r²SCAN+rVV10, harmonic gives CsRbPtP$_{2}$ (Cmcm) (element: Rb) an ω$_{upper}$/ω$_{lower}$ of the lowest phonon gap (r2SCAN, 1 if none) of 1.28, a zero-point energy (r2SCAN) of 27.0 meV/atom, a vibrational entropy S$_{vib}$ at 298 K (r2SCAN) of 215.0 J/(mol K), a r2SCAN Rb-projected mean phonon frequency ⟨ω⟩ of 70 cm-1, a mean force constant of Rb (r2SCAN) of 27 N/m and a 1D u$_{rms}$(Rb) at 0 K (r2SCAN) of 0.0566 Å.

r²SCAN, harmonic gives sodium metaborate (NaBO$_{2}$) (P6$_{3}$/m) (element: Na) an ω$_{upper}$/ω$_{lower}$ of the lowest phonon gap (r2SCAN, 1 if none) of 1.33, a zero-point energy (r2SCAN) of 98.6 meV/atom, a vibrational entropy S$_{vib}$ at 298 K (r2SCAN) of 73.2 J/(mol K), a r2SCAN Na-projected mean phonon frequency ⟨ω⟩ of 191 cm-1 and a mean force constant of Na (r2SCAN) of 57 N/m. Experiment gives NaBO2 (R-3c) a standard entropy of 73.5 J/(mol K) (298 K).

r²SCAN+D4, harmonic gives LiIrH$_{8}$ (I$\bar{4}$) an ω$_{upper}$/ω$_{lower}$ of the lowest phonon gap (r2SCAN, 1 if none) of 1.23, a zero-point energy (r2SCAN) of 175.5 meV/atom, a vibrational entropy S$_{vib}$ at 298 K (r2SCAN) of 138 J/(mol K) and a constant-volume heat capacity at 298 K (r2SCAN, harmonic approximation) of 113 J/(mol K).

r²SCAN+rVV10, harmonic gives CsHoF$_{4}$ (C2/m) an ω$_{upper}$/ω$_{lower}$ of the lowest phonon gap (r2SCAN, 1 if none) of 1.02, a zero-point energy (r2SCAN) of 39.2 meV/atom and a vibrational entropy S$_{vib}$ at 298 K (r2SCAN) of 193.8 J/(mol K).

r²SCAN+rVV10, harmonic gives RbOH·2H$_{2}$O (P4mm) an ω$_{upper}$/ω$_{lower}$ of the lowest phonon gap (r2SCAN, 1 if none) of 1.17, a zero-point energy (r2SCAN) of 194.9 meV/atom, a vibrational entropy S$_{vib}$ at 298 K (r2SCAN) of 148.5 J/(mol K) and a constant-volume heat capacity at 298 K (r2SCAN, harmonic approximation) of 116.1 J/(mol K).

r²SCAN, harmonic predicts that Be$_{2}$NbN$_{3}$ (Cc) has an ω$_{upper}$/ω$_{lower}$ of the lowest phonon gap (r2SCAN, 1 if none) of 1, a zero-point energy (r2SCAN) of 95.9 meV/atom and a vibrational entropy S$_{vib}$ at 298 K (r2SCAN) of 71.4 J/(mol K).

r²SCAN, harmonic gives wurtzite AlN (P63mc) an ω$_{upper}$/ω$_{lower}$ of the lowest phonon gap (r2SCAN, 1 if none) of 1.07, a zero-point energy (r2SCAN) of 98.9 meV/atom and a vibrational entropy S$_{vib}$ at 298 K (r2SCAN) of 19.8 J/(mol K). Experiment gives it a standard entropy of 20.14 J/(mol K) (hexagonal, 298 K).

r²SCAN+rVV10, harmonic predicts that type-I clathrate Ge$_{19}$Sb$_{4}$I$_{4}$ (element: Sb) has an ω$_{upper}$/ω$_{lower}$ of the lowest phonon gap (r2SCAN, 1 if none) of 1, a zero-point energy (r2SCAN) of 29.5 meV/atom, a vibrational entropy S$_{vib}$ at 298 K (r2SCAN) of 980 J/(mol K), a r2SCAN Sb-projected mean phonon frequency ⟨ω⟩ of 142 cm-1, a mean force constant of Sb (r2SCAN) of 179 N/m and a 1D u$_{rms}$(Sb) at 0 K (r2SCAN) of 0.0363 Å.

r²SCAN+rVV10, harmonic gives OsSb2Te (P21/c) (element: Sb) an ω$_{upper}$/ω$_{lower}$ of the lowest phonon gap (r2SCAN, 1 if none) of 1, a zero-point energy (r2SCAN) of 28.0 meV/atom, a vibrational entropy S$_{vib}$ at 298 K (r2SCAN) of 141.6 J/(mol K), a r2SCAN Sb-projected mean phonon frequency ⟨ω⟩ of 151 cm-1, a mean force constant of Sb (r2SCAN) of 185 N/m and a 1D u$_{rms}$(Sb) at 0 K (r2SCAN) of 0.0331 Å.

r²SCAN, harmonic gives Zr2Cu (I4/mmm) an ω$_{upper}$/ω$_{lower}$ of the lowest phonon gap (r2SCAN, 1 if none) of 1, a zero-point energy (r2SCAN) of 25.1 meV/atom and a vibrational entropy S$_{vib}$ at 298 K (r2SCAN) of 114.6 J/(mol K).

r²SCAN, harmonic gives Li2Tl (Cmcm) an ω$_{upper}$/ω$_{lower}$ of the lowest phonon gap (r2SCAN, 1 if none) of 1.31, a zero-point energy (r2SCAN) of 36.5 meV/atom and a vibrational entropy S$_{vib}$ at 298 K (r2SCAN) of 102.9 J/(mol K).

r²SCAN, harmonic gives Cs2RbNpO5 (P4/mmm) an ω$_{upper}$/ω$_{lower}$ of the lowest phonon gap (r2SCAN, 1 if none) of 1.04, a zero-point energy (r2SCAN) of 41.9 meV/atom, a vibrational entropy S$_{vib}$ at 298 K (r2SCAN) of 308.7 J/(mol K) and a constant-volume heat capacity at 298 K (r2SCAN, harmonic approximation) of 195.3 J/(mol K).

r²SCAN, harmonic predicts that LaNiH$_{7}$ (P6$_{3}$/mmc) has an ω$_{upper}$/ω$_{lower}$ of the lowest phonon gap (r2SCAN, 1 if none) of 1.51, a zero-point energy (r2SCAN) of 159.2 meV/atom, a vibrational entropy S$_{vib}$ at 298 K (r2SCAN) of 102.6 J/(mol K) and a constant-volume heat capacity at 298 K (r2SCAN, harmonic approximation) of 99.0 J/(mol K).

r²SCAN+rVV10, harmonic gives KIrTe$_{2}$ (P$\bar{3}$m1) (element: Te) an ω$_{upper}$/ω$_{lower}$ of the lowest phonon gap (r2SCAN, 1 if none) of 1, a zero-point energy (r2SCAN) of 24.4 meV/atom, a vibrational entropy S$_{vib}$ at 298 K (r2SCAN) of 154.0 J/(mol K), a r2SCAN Te-projected mean phonon frequency ⟨ω⟩ of 135 cm-1, a mean force constant of Te (r2SCAN) of 149 N/m and a 1D u$_{rms}$(Te) at 0 K (r2SCAN) of 0.0345 Å.

r²SCAN+rVV10, harmonic gives Pa$_{3}$Co$_{3}$Sb$_{4}$ (I$\bar{4}$3d) (element: Sb) an ω$_{upper}$/ω$_{lower}$ of the lowest phonon gap (r2SCAN, 1 if none) of 1.11, a zero-point energy (r2SCAN) of 26.8 meV/atom, a vibrational entropy S$_{vib}$ at 298 K (r2SCAN) of 366 J/(mol K), a r2SCAN Sb-projected mean phonon frequency ⟨ω⟩ of 150 cm-1, a mean force constant of Sb (r2SCAN) of 175 N/m and a 1D u$_{rms}$(Sb) at 0 K (r2SCAN) of 0.0326 Å.

r²SCAN, harmonic predicts that Bi2ZnPdO6 (P21/c) has an ω$_{upper}$/ω$_{lower}$ of the lowest phonon gap (r2SCAN, 1 if none) of 1, a zero-point energy (r2SCAN) of 54.4 meV/atom and a vibrational entropy S$_{vib}$ at 298 K (r2SCAN) of 240 J/(mol K).

r²SCAN, harmonic gives Na$_{2}$LiSn (F$\bar{4}$3m) an ω$_{upper}$/ω$_{lower}$ of the lowest phonon gap (r2SCAN, 1 if none) of 1.24, a zero-point energy (r2SCAN) of 26.6 meV/atom and a vibrational entropy S$_{vib}$ at 298 K (r2SCAN) of 154.4 J/(mol K).

r²SCAN, harmonic gives Rh$_{2}$As (Fm$\bar{3}$m) an ω$_{upper}$/ω$_{lower}$ of the lowest phonon gap (r2SCAN, 1 if none) of 1.08, a zero-point energy (r2SCAN) of 34.0 meV/atom and a vibrational entropy S$_{vib}$ at 298 K (r2SCAN) of 91.8 J/(mol K).

r²SCAN, harmonic gives Li8Ca3MgF16 (I4/mmm) an ω$_{upper}$/ω$_{lower}$ of the lowest phonon gap (r2SCAN, 1 if none) of 1, a zero-point energy (r2SCAN) of 57.2 meV/atom and a vibrational entropy S$_{vib}$ at 298 K (r2SCAN) of 563 J/(mol K).

r²SCAN, harmonic predicts that LiRh$_{2}$Sb (Fm$\bar{3}$m) (element: Sb) has an ω$_{upper}$/ω$_{lower}$ of the lowest phonon gap (r2SCAN, 1 if none) of 1.81, a zero-point energy (r2SCAN) of 39.2 meV/atom, a vibrational entropy S$_{vib}$ at 298 K (r2SCAN) of 116.0 J/(mol K), a constant-volume heat capacity at 298 K (r2SCAN, harmonic approximation) of 90.0 J/(mol K), a r2SCAN Sb-projected mean phonon frequency ⟨ω⟩ of 162 cm-1 and a 1D u$_{rms}$(Sb) at 298 K (r2SCAN) of 0.063 Å.

r²SCAN+rVV10, harmonic predicts that Sb$_{2}$TeI$_{2}$O$_{15}$ (R3c) (element: Sb) has an ω$_{upper}$/ω$_{lower}$ of the lowest phonon gap (r2SCAN, 1 if none) of 1.2, a zero-point energy (r2SCAN) of 77.8 meV/atom, a vibrational entropy S$_{vib}$ at 298 K (r2SCAN) of 314 J/(mol K), a r2SCAN Sb-projected mean phonon frequency ⟨ω⟩ of 237 cm-1, a mean force constant of Sb (r2SCAN) of 544 N/m and a 1D u$_{rms}$(Sb) at 0 K (r2SCAN) of 0.028 Å.

r²SCAN, harmonic gives Sr2PbTiO6 (P21/c) an ω$_{upper}$/ω$_{lower}$ of the lowest phonon gap (r2SCAN, 1 if none) of 1.22, a zero-point energy (r2SCAN) of 53.8 meV/atom and a vibrational entropy S$_{vib}$ at 298 K (r2SCAN) of 238 J/(mol K).

r²SCAN, harmonic predicts that Ba$_{2}$Mg(BO$_{3}$)$_{2}$ (R$\bar{3}$m) has an ω$_{upper}$/ω$_{lower}$ of the lowest phonon gap (r2SCAN, 1 if none) of 1.33, a zero-point energy (r2SCAN) of 85.2 meV/atom, a vibrational entropy S$_{vib}$ at 298 K (r2SCAN) of 213 J/(mol K) and a constant-volume heat capacity at 298 K (r2SCAN, harmonic approximation) of 188 J/(mol K).

harmonic phonons (r²SCAN, with PBEsol's Born charges) predicts that gadolinium fluoride (GdF$_{3}$) (P6$_{3}$/m) has an ω$_{upper}$/ω$_{lower}$ of the lowest phonon gap (r2SCAN, 1 if none) of 1.1, a zero-point energy (r2SCAN) of 48.3 meV/atom, a vibrational entropy S$_{vib}$ at 298 K (r2SCAN) of 95.6 J/(mol K) and a constant-volume heat capacity at 298 K (r2SCAN, harmonic approximation) of 86.4 J/(mol K). Experimentally, GdF3 (Pnma) has a heat capacity of 88.4 J/(mol K) (298.15 K). Experimentally, GdF3 (orthorhombic, Pnma) has a standard entropy of 114.8 J/(mol K) (298 K).